{"compound": "Y2PtAg intermetallic", "space_group": "Fm-3m, No. 225", "method": "LAK", "cell volume V (16 atoms) [Å³]": 372.5, "volume per atom [Å³]": 23.28}
{"compound": "PbFBr", "space_group": "P4/nmm, No. 129", "method": "LDA", "volume of the unit cell [Å³]": 126.0, "number of formula units Z": 2}
{"compound": "Tl2SHBr", "space_group": "P21/m, No. 11", "method": "r2SCAN+rVV10", "unit cell volume (10 atoms) [Å³]": 258.7}
{"compound": "PtSn4 intermetallic", "space_group": "Ccce, No. 68", "method": "PET-OMAD-S (machine-learned potential)", "unit cell volume (Z = 4) [Å³]": 468.2}
{"compound": "yttrium zirconium nitride (YZr8N9)", "space_group": "I4/mmm, No. 139", "method": "r²SCAN", "unit cell volume (36 atoms) [Å³]": 442.4}
{"compound": "indium manganese copper fluoride (In2MnCuF6)", "space_group": "Fm-3m, No. 225", "method": "GGA-PBEsol", "volume of the unit cell [Å³]": 561.3, "number of formula units Z": 4}
{"compound": "cubic perovskite cesium lead chloride", "method": "MACE-MPA-0 (machine-learned potential)", "volume of the unit cell [Å³]": 190.3, "number of atoms in the cell": 5}
{"compound": "MnP-type platinum silicide", "method": "GGA-PBEsol", "unit cell volume (8 atoms) [Å³]": 118.9, "volume per atom [Å³]": 14.87}